DFT results

formula & system & method & mean isomer shift δ with respect to CaSnO$_{3}$ or SnO$_{2}$ [mm/s] \\
\hline
η′-Sn$_{5}$Cu$_{6}$ & Mössbauer hyperfine parameters of 119Sn & r²SCAN & 2.07 \\